SrMgPd$_4$Sn$_2$ (R$\bar{3}$m) by MACE-MPA-0 (machine-learned potential) => cell volume (hexagonal axes, Z = 3) 493.6 Å³